Computed values

## Nb2TaHfN4 in P4mm
PBEsol results
remark: without LO-TO splitting
top zone-centre optical mode: 587 cm^-1

## BaAc2S4 in I-42d
r2SCAN results
formation energy from the elements: -2.5 eV atom⁻¹

## Na3Al3B4O12 in I-43d
r2SCAN results
high-frequency dielectric constant ε∞: 2.11
min. optical phonon freq.: 56 cm^-1
frequency of the highest optical mode at the Γ point (LO–TO splitting included): 1420 cm^-1
inverse effective dielectric constant (1/ε∞ − 1/ε_0): 0.265

## SnS:Na (N_Na = 10^18.85 cm⁻³, T_growth = 300 °C, anion share = 1)
r2SCAN results
base-10 logarithm of the hole concentration per cm³: 19.47
log10 of the solubility limit in cm⁻³: 20.09
thermodynamic supersaturation: -0.251 eV

## titanium monosilicide in Fm-3m
PBEsol results
resistivity ρ at 300 K: 50 micro-ohm cm
expt.: TiSi (orthorhombic, Pnma): resistivity = 63 μΩ cm

## Na3HO in R-3m
rev-vdW-DF2 results
computed energy gap: 2.5 eV

## antimony oxybromide in Ama2
r2SCAN+D4 results
computed energy gap: 2.3 eV

## Fe4MnLi3O8 in P1
r2SCAN results
maximum atomic magnetic moment μ_max: 3.68 μ_B
μ_0M_s: 0.00 T
energy of the lowest non-ferromagnetic order relative to the ferromagnetic state: -302 meV per magnetic atom

## potassium tricyanomethanide in R-3c
r2SCAN results
static dielectric constant: 5

## zinc oxide, uniaxial strain ε = +1.5% along [0001]
GW (G0W0 from PBE) results
computed Eg^dir: 1.743 eV
expt.: unstrained ZnO (P63mc): band gap = 3.2 eV (bulk)

## C3S2Cl4 in P-1
vdW-DF2 results
magnetization M: 0.0 μB/atom

## Rb3YCl6 in P21/c
r2SCAN+rVV10 results
calculated density: 2.80 g cm⁻³
energy above the convex hull of competing phases: 20 meV/atom
atomization energy per atom: 3.98 eV atom⁻¹

## SrPbC2O6 in R3m
PBEsol results
V/N: 13 A^3/atom

## Al4NPAs2 in R3m
r2SCAN results
remark: doubtful: the gap is so narrow that the bands may be inverted
hole eff. mass (directional harmonic avg.): 0.264 m₀

## TcTaPbKO6 in F-43m
r2SCAN results
calculated density: 8.12 g cm⁻³
energy above the convex hull of competing phases: 8 meV/atom
atomization energy per atom: 5.70 eV atom⁻¹

## NbSiCSn in P3m1
PBE results
formation energy from the elements: 0.5 eV atom⁻¹